r²SCAN run on TiSc₂Se₄ in C2/m, monoclinic finished: V_zz at the Sc nucleus = -0.99 ×10²¹ V/m², asymmetry parameter of the electric field gradient at Sc = 0.13, Sc quadrupolar coupling magnitude = 5.27 MHz, maximum scandium nuclear quadrupole resonance (NQR) frequency = 1.13 MHz, V_zz at the Ti nucleus = -4.42 ×10²¹ V/m², asymmetry parameter of the electric field gradient at Ti = 0.21